Computed values

Task: estimate the DFT (r2SCAN) result for the (001) surface of LaRu2As2 [I4/mmm] (ending in half a plane of La over As).
Answer: outward relaxation of surface La atoms relative to the slab center -0.52 Å

Q: What does r²SCAN+rVV10 give for the (001) orthorhombic InAsS3 surface [Pnma, no. 62] (S-terminated, with As beneath)?
A: The outward relaxation of surface S atoms relative to the slab center is 0.06 Å.